optB86b-vdW gives monoclinic C6H8N2O2 (space group P21/c) (at a pressure of 4 GPa) an electron effective mass of 2.26 m0.